Calculations on beta-PdH with r2SCAN yield an interband contribution to ε<sub>2</sub> at 3 eV of 7.0 and an interband contribution to ε<sub>2</sub> at 5 eV of 3.0.
Calculations on Cr<sub>3</sub>Fe intermetallic (space group Cmmm) with r2SCAN yield a λ at the reflectance dip of 460 nm and a reflectivity at the dip wavelength of 50 %.
Calculations on the vanadium manganese nickel phosphide VMn<sub>2</sub>NiP<sub>2</sub> (space group Pmc2<sub>1</sub>) with r2SCAN yield a cell volume per atom of 12 Å3/atom.
With r2SCAN+rVV10, we obtain for the manganese chromium telluride Mn<sub>4</sub>CrTe<sub>8</sub> (space group C2/m) a n(Mn 3d) per atom summed over filled states of 5.5, a mean energy of the filled manganese 3d states measured from the Fermi level of -3.59 eV, a n(Cr 3d) per atom summed over filled states of 4.9, a mean energy of the filled chromium 3d states measured from the Fermi level of -2.41 eV, a n(Te 5s) per atom summed over filled states of 1.9 and a mean energy of the filled tellurium 5s states measured from the Fermi level of -11.45 eV.
Calculations on C<sub>13</sub>H<sub>16</sub>O<sub>2</sub> (space group P2<sub>1</sub>) with r2SCAN+rVV10 yield a n(C 2p) per atom summed over filled states of 2.8, an occupied C 2p band center relative to the valence band maximum of -4.64 eV, a n(H 1s) per atom summed over filled states of 0.7, an occupied H 1s band center relative to the valence band maximum of -5.11 eV, a n(O 2p) per atom summed over filled states of 4.5 and an occupied O 2p band center relative to the valence band maximum of -3.21 eV.
With r2SCAN+rVV10, we obtain for defect chalcopyrite ZnGa<sub>2</sub>Se<sub>4</sub> a calculated density of 5.21 g/cm3, an energy above the convex hull of competing phases of -28 meV per atom and an E<sub>coh</sub> per atom of 3.41 eV per atom. When it is measured, the density is 5.21 g/cm³ (defect chalcopyrite, structure uncertain).
Calculations on an InGaAs<sub>2</sub>(112) (P-4m2) [zincblende (110)]/CdSe(110) (F-43m) junction, fit 2 with r2SCAN+rVV10 yield a work of separation of 1.15 J m-2, a minimum atom–atom separation across the interface of 2.50 Å and a potential energy step across the interfacial dipole layer of -0.17 eV.
Calculations on Hf<sub>3</sub>Rh<sub>2</sub>Sn<sub>3</sub> intermetallic (space group P-62m) with r2SCAN yield an interband contribution to ε<sub>2</sub> at 0.5 eV of 51, an interband contribution to ε<sub>2</sub> at 0.75 eV of 42, an interband contribution to ε<sub>2</sub> at 1 eV of 63, an interband contribution to ε<sub>2</sub> at 1.25 eV of 41, an interband contribution to ε<sub>2</sub> at 1.5 eV of 33 and an interband contribution to ε<sub>2</sub> at 2 eV of 20.
With r2SCAN, we obtain for NiAlSi (space group R-3m) a real permittivity ε′ at 633 nm of 0.01 and an imaginary part of the dielectric function at 633 nm of 7.6.
With r2SCAN, we obtain for MgGa2S4 (space group I-4) an electron eff. mass (ab plane) of 0.30 m0 and an electron effective mass m<sub>e</sub>* along the c direction of 0.34 m0.
With r2SCAN, we obtain for V<sub>2</sub>MoZn intermetallic (space group Cmmm) (remark: With all its spins parallel, the crystal lies 34 meV per spin above this order in r2SCAN, which is far less than in the model. So its spins don't follow the model, and none of these values can be relied on) a Θ<sub>CW</sub> of -743 K.
Calculations on Nb<sub>2</sub>MoMn intermetallic (space group Fm-3m) with r2SCAN yield an unscreened Drude plasma energy of 5.80 eV, an energy of the lowest plasmon mode of 11.15 eV, a percentage of solar radiation absorbed by an opaque slab of 37 %, a visible light transmission (VLT) through a 10 nm film of 13 % and a mean interband ε″ (800–2500 nm) of 45.